DFT results

[r2SCAN] BaSr [P63/mmc]: energy above the convex hull = 0.0 meV atom⁻¹, crystal binding energy relative to isolated atoms = 1.94 eV/atom, total DOS at the Fermi energy = 0.79 per eV per atom, γ_band = 3.70 mJ/(mol K²), crystallographic density D_x = 3.01 g/cm3
[r2SCAN+U] Ni3CoF8 [No. 21]: vibrational contribution to the entropy at 50 K = 17 J/(mol K), vibrational contribution to the entropy at 100 K = 65 J/(mol K), vibrational contribution to the entropy at 200 K = 176 J/(mol K), vibrational contribution to the entropy at 298 K = 269 J/(mol K), vibrational contribution to the entropy at 600 K = 460 J/(mol K), vibrational contribution to the entropy at 1000 K = 608 J/(mol K)